Calculated properties

DFT-r2SCAN predicts that Ga4Al2N5P (Cm) (at a pressure of 4 GPa) has a longest distance from P to its first shell of neighbours of 2.216 Å and a change in volume of -2.244 %.